Simulation summary

Compound	Space group	Case	Theory	Remark	Result
AsSAt	P21/m, monoclinic	-	DFT-HSE06	-	conduction-band effective mass 0.21 m_e
MnSn2	I4/mcm	(111) surface	DFT-r2SCAN	-	surface energy γ 0.82 J/m^2
amorphous Hf52Si48 oxynitride with 47% N	-	-	DFT-r2SCAN	a learned potential made the glass	εs 13.343
bixbyite In2O3	Ia-3	Ga on In's site next to N on O's site	PBE0	-	complex binding energy (> 0 is attractive) for (Ga_{In}–N_{O})^3+ from Ga_{In}^0 + N_{O}^3+ 0.94 eV; complex binding energy (> 0 is attractive) for (Ga_{In}–N_{O})^2+ from Ga_{In}^0 + N_{O}^2+ 1.00 eV; complex binding energy (> 0 is attractive) for (Ga_{In}–N_{O})^+ from Ga_{In}^0 + N_{O}^+ 0.60 eV; complex binding energy (> 0 is attractive) for (Ga_{In}–N_{O})^0 from Ga_{In}^0 + N_{O}^0 0.11 eV; complex binding energy (> 0 is attractive) for (Ga_{In}–N_{O})^- from Ga_{In}^0 + N_{O}^- -0.02 eV
ScZr2Ru4Ga	R-3m	-	DFT-r2SCAN	-	size of the Zr NMR quadrupolar coupling CQ 3.21 MHz; highest Zr NQR frequency 0.964 MHz; EFG Vzz (Ga) -1.42 ×10²¹ V/m²; asymmetry parameter η of the Ga EFG tensor 0.00; size of the Ga NMR quadrupolar coupling CQ 5.88 MHz; highest Ga NQR frequency 2.94 MHz
Ba2YOsO6	Fm-3m, cubic	calculated at 300 K	DFT-r2SCAN	-	Λ_median of heat-carrying phonons 13 nm; median group velocity of heat-carrying phonons 2.9 km/s; median lifetime of heat-carrying phonons 7.6 ps
K2TlCu2Cl6	P-1	-	r2SCAN+rVV10	-	net magnetic moment μ 0.09 Bohr magnetons per atom
PdGa2	I4/mcm, tetragonal	-	PET-MAD-S 1.6 (machine-learned potential)	-	lowest Γ-point phonon frequency excluding acoustic modes (imaginary reported as negative) 76.40 cm^-1